Calculated properties

Zn₂SiGeP₃Sb in #1; HISS; unit cell volume: 168.9 Å³; number of formula units Z: 1
PdCoB in #46; PBEsol; unit cell volume (12 atoms): 120.3 Å³; volume per atom: 10.03 Å³
Hf₂CN in #6; r2SCAN; unit-cell volume (Z = 3): 143.8 Å³
GeAt₂ in #164; vdW-DF-cx; cell volume: 111.1 Å³; number of formula units Z: 1; volume per atom: 37.05 Å³
Ir₈MgBa₇F₄₈ in #1; r2SCAN; unit-cell volume (Z = 1): 913.9 Å³; volume per atom: 14.28 Å³
ScHfCu4 in P4/mmm; r2SCAN; unit cell volume: 89.04 Å³; number of atoms in the cell: 6
Au₃Pd₄ in #12; PBEsol; volume of the unit cell (Z = 2): 217.7 Å³
YB4 in P4/mbm; r2SCAN; volume of the conventional unit cell: 202.8 Å³; number of formula units Z: 4; volume per atom: 10.14 Å³
1T-NiLi₂O₂; r2SCAN; unit cell volume: 41.32 Å³; number of formula units Z: 1; volume per atom: 8.263 Å³
K₅H₄Cl in #71; SOGGA; volume of the unit cell: 485.4 Å³; number of atoms in the cell: 20; volume per atom: 24.27 Å³
BiAgO₂ in #12; PBEsol0; volume of the conventional unit cell: 288.5 Å³; number of atoms in the cell: 16; volume per atom: 18.03 Å³
PdPtCs₄F₁₂ in #166; PET-MAD-S 1.6 (machine-learned potential); unit cell volume (hexagonal axes): 1096 Å³; number of atoms in the cell: 54
Nb4C3O2 in Cm; r2SCAN; volume of the unit cell (Z = 2): 214.7 Å³
Eu₅P₃O₁₂Cl in #176; r2SCAN; unit cell volume: 603.5 Å³; number of atoms in the cell: 42; volume per atom: 14.37 Å³
CoMnSi in #62; PET-OMat-S (machine-learned potential); unit cell volume (Z = 4): 143.3 Å³
SrPdTeO6 in P312; r2SCAN+rVV10; unit cell volume (Z = 1): 125.1 Å³; volume per atom: 13.90 Å³
AgY₃ in #123; MS-B86bl; volume of the unit cell (Z = 1): 116.5 Å³; volume per atom: 29.13 Å³
Al₂In₃Ta₃ in #189; HSE06; cell volume: 149.1 Å³; number of formula units Z: 1
defect chalcopyrite Ga₂HgSe₄; vdW-DF2; conventional cell volume (Z = 2): 411.6 Å³; volume per atom: 29.40 Å³
Cu₄As in #87; MACE-MPA-0 (machine-learned potential); conventional cell volume (Z = 2): 129.4 Å³; volume per atom: 12.94 Å³
Zn₃Mg₂O₅ in #139; PET-OMAD-S+D3(BJ) (machine-learned potential); unit cell volume: 187.5 Å³; number of formula units Z: 2; volume per atom: 9.376 Å³
Hf₃Si₃N₈ in #146; MS2; unit cell volume (hexagonal axes): 481.8 Å³; number of atoms in the cell: 42
MnCrO₄ in #65; PBEsol; cell volume (12 atoms): 110.0 Å³
SnSi₅ in #44; GFN1-xTB (tight binding); unit cell volume (12 atoms): 279.2 Å³
Ti2Rh in I4/mmm; r2SCAN; cell volume V (6 atoms): 91.45 Å³
Cr₂RbF₆ in #5; r2SCAN+U; cell volume: 627.8 Å³; number of atoms in the cell: 36
Heusler MnCo₂Ge; rVV10; unit cell volume: 191.2 Å³; number of atoms in the cell: 16
Ti2CS in P63/mmc; PBEsol, at 300 K with vibrations, on the crystal relaxed again in that; cell volume V (Z = 2): 97.68 Å³
Ga₃CuNi₅ in #193; r2SCAN; conventional cell volume: 208.8 Å³; number of formula units Z: 2
PdNiCa₂ in #225; r2SCAN; unit-cell volume: 329.8 Å³; number of formula units Z: 4; volume per atom: 20.62 Å³
HfNb2TiSi4 in R3m; r2SCAN; unit-cell volume (hexagonal axes): 416.4 Å³; number of formula units Z: 3
ZnYCsSe₃ in #63; revTPSS; unit cell volume (Z = 4): 728.4 Å³